Computed values

Compound; Symmetry; Theory; Result
cadmium orthogermanate; Pbam, orthorhombic; DFT (PBEsol); unit cell volume (Z = 2) 162.0 Å³
TiNbMoGa; Cmm2, orthorhombic; r2SCAN meta-GGA; "conventional cell volume 129.1 Å³; number of atoms in the cell 8"
Zr3Sn4Sb2; C2, monoclinic; r2SCAN meta-GGA; conventional cell volume (18 atoms) 409.7 Å³
fct iron platinum; -; SCAN+rVV10; volume of the conventional unit cell (Z = 1) 26.77 Å³